We ran r2SCAN on cubic CsNbF6 (Fm-3m) and found that its cell volume V is 955.5 Å³, its number of atoms in the cell is 32 and its volume per atom is 29.86 Å³.
When monoclinic Na2TiO3 (C2/c) is calculated with r2SCAN, the cell volume V (24 atoms) is 317.8 Å³.
We ran r²SCAN+rVV10 on monoclinic SnGe2Br6 (C2/m) and found that its cell volume V is 555.7 Å³, its number of atoms in the cell is 18 and its volume per atom is 30.87 Å³.
We ran PBE+U on orthorhombic ScMnGe2O7 (Cmme) and found that its cell volume V (Z = 4) is 485.3 Å³.
When Li2CO3·H2O (P21/c) is calculated with r²SCAN+rVV10, the cell volume V is 298.8 Å³, the number of atoms in the cell is 36 and the volume per atom is 8.300 Å³.
We ran PBEsol on tetragonal CaPtPdGa2 (P4/nmm) and found that its cell volume V (10 atoms) is 183.0 Å³.
When VMo2O8 (P-3m1) is calculated with vdW-DF2, the cell volume V is 174.4 Å³ and the number of atoms in the cell is 11.
When cubic Rb2NaScCl6 (Fm-3m) is calculated with r²SCAN+rVV10, the cell volume V is 1084 Å³ and the number of formula units Z is 4.
When SrCaMgSe3 (C2/c) is calculated with r2SCAN, the cell volume V (24 atoms) is 621.6 Å³ and the volume per atom is 25.90 Å³.
We ran HSE06 on TiW (Cmmm) and found that its cell volume V (Z = 2) is 63.86 Å³ and its volume per atom is 15.96 Å³.
We ran r²SCAN-L on trigonal CdMg5S5Se (P3m1) and found that its cell volume V is 280.6 Å³ and its number of formula units Z is 1.
When Pb3Bi2S6 (Cmcm) is calculated with vdW-DF-cx, the cell volume V is 1122 Å³, the number of atoms in the cell is 44 and the volume per atom is 25.49 Å³.
When rhombohedral In2Al3P2As3 (R3m) is calculated with r²SCAN+D4, the cell volume V (hexagonal axes, 30 atoms) is 713.2 Å³.
When sylvanite (AgAuTe4) is calculated with MS2, the cell volume V (12 atoms) is 327.0 Å³.
When hexagonal CdIn2SnO6 (P-6m2) is calculated with MACE-MPA-0 (machine-learned potential), the cell volume V is 144.4 Å³ and the number of formula units Z is 1.
We ran HSE06 on orthorhombic NbV3Mo2Si4 (Amm2) and found that its cell volume V (Z = 2) is 274.7 Å³.
When hexagonal GaSn (P63/mmc) is calculated with PET-MAD-S 1.6 (machine-learned potential), the cell volume V is 96.38 Å³ and the number of formula units Z is 2.
We ran MACE-MPA-0 (machine-learned potential) on La2LuO3 (P-3m1) and found that its cell volume V is 93.70 Å³, its number of atoms in the cell is 6 and its volume per atom is 15.62 Å³.
We ran PBEsol on BaTaNbO6 (Cm) and found that its cell volume V (Z = 2) is 278.6 Å³.
When tetragonal MnPd7Te2 (I4/mmm) is calculated with r2SCAN, the cell volume V (Z = 2) is 355.8 Å³.
We ran r²SCAN+rVV10 on triclinic LaGaTe3 (P-1) and found that its cell volume V is 632.4 Å³ and its number of atoms in the cell is 20.
When Sr3Ag3Al2 (Pnma) is calculated with r2SCAN, the cell volume V (32 atoms) is 877.8 Å³.
We ran CHGNet 0.3.0 (machine-learned potential) on Ruddlesden-Popper Sr2ZrO4 (I4/mmm) and found that its cell volume V is 224.3 Å³ and its number of formula units Z is 2.
We ran r2SCAN on tetragonal WCuSi2 (P4/nmm) and found that its cell volume V is 1046 Å³ and its number of formula units Z is 20.